* MnNdO4 [I4_1/amd]: r2SCAN unit cell volume (Z = 4) 342.0 Å³
* CaMg4Nd [R3m]: SevenNet-l3i5 (machine-learned potential) unit cell volume (hexagonal axes) 499.7 Å³, number of formula units Z 3
* Sb10Te3 [R-3m]: PBE+D3(BJ) unit cell volume (hexagonal axes, 39 atoms) 1186 Å³
* PbPt [P6_3/mmc]: B3LYP cell volume 95.20 Å³, number of atoms in the cell 4
* Sc6SeTe2 [C2/m]: PBEsol cell volume V (Z = 2) 396.1 Å³
* NiO4V [C2/m]: r2SCAN+U volume of the unit cell (24 atoms) 267.4 Å³
* AuKNa2O2 [Pnnm]: r2SCAN volume of the unit cell 214.4 Å³, number of atoms in the cell 12
* Pb2HfSnO6 [P4/mmm]: r2SCAN volume of the unit cell 138.3 Å³, number of formula units Z 1, volume per atom 13.83 Å³
* HfKO3 [C2/m]: r2SCAN-L cell volume 282.0 Å³, number of atoms in the cell 20
* Au: PBEsol unit-cell volume (4 atoms) 68.01 Å³, volume per atom 17.00 Å³
* PtRuScSn [I-4m2]: r2SCAN+rVV10 volume of the unit cell (Z = 2) 133.4 Å³, volume per atom 16.67 Å³
* O2Sn [P6_222]: PBE+U conventional cell volume 209.3 Å³, number of formula units Z 3, volume per atom 23.26 Å³
* Al6Si5 [R-3c]: PET-OMAD-S (machine-learned potential) cell volume V (hexagonal axes, Z = 6) 1251 Å³, volume per atom 18.96 Å³
* C13H4O2S5 [P-1]: r2SCAN+rVV10 unit-cell volume (48 atoms) 623.5 Å³
* Hg4SSeTe2 [I-42m]: optB88-vdW unit-cell volume (16 atoms) 519.1 Å³, volume per atom 32.44 Å³
* Ag2Cu3Ni [P-3m1]: r2SCAN volume of the unit cell 80.11 Å³, number of atoms in the cell 6, volume per atom 13.35 Å³
* CuF6Nb [Fm-3m]: LDA volume of the unit cell (Z = 4) 510.3 Å³
* Ag2Ba2Te3 [R-3m]: r2SCAN cell volume (hexagonal axes) 733.7 Å³, number of atoms in the cell 21
* PtS4Sn [P2/m]: PBE+D3(BJ) unit cell volume 120.2 Å³, number of formula units Z 1
* FeN2W [P-6m2]: r2SCAN unit cell volume (4 atoms) 39.28 Å³, volume per atom 9.820 Å³
* KNaPo [Pnma]: r2SCAN+rVV10 unit cell volume 426.6 Å³, number of atoms in the cell 12, volume per atom 35.55 Å³
* Cu2Ni7 [C2/m]: r2SCAN volume of the conventional unit cell 192.7 Å³, number of atoms in the cell 18, volume per atom 10.71 Å³
* SZn [P3m1]: r2SCAN+rVV10 cell volume (20 atoms) 386.9 Å³
* Bi2S3 [C2/m]: PET-OMat-S+D3(BJ) (machine-learned potential) cell volume 255.5 Å³, number of formula units Z 2
* SnTe [P63/mmc]: PET-OMat-S (machine-learned potential) unit-cell volume 133.9 Å³, number of atoms in the cell 4
* CoLi2O2 [P-3m1]: r2SCAN conventional cell volume 42.35 Å³, number of formula units Z 1
* LaAu2Ga3 [P6/mmm]: r2SCAN unit cell volume 118.9 Å³, number of formula units Z 1
* C2In12N3P [P1]: r2SCAN unit cell volume 331.1 Å³, number of formula units Z 1
* Hg4SeTe3 [P-4m2]: r2SCAN volume of the conventional unit cell 272.5 Å³, number of formula units Z 1
* BiSbTe3 [P2/m]: PBE+D3 unit cell volume 341.0 Å³, number of atoms in the cell 10, volume per atom 34.10 Å³
* AgCs2H6Rh [P-3m1]: PBEsol unit-cell volume 174.5 Å³, number of atoms in the cell 10
* In2MnNiO6 [P2_1/c]: r2SCAN+U volume of the conventional unit cell 208.2 Å³, number of formula units Z 2